Computed values

We ran HSE06 hybrid DFT on triclinic Co3OF5 in P-1, no. 2 and found that its maximum magnitude of the atomic-sphere moment μ(Co) is 2.88 μB and its maximum magnitude of the atomic-sphere moment μ(O) is 0.34 μB.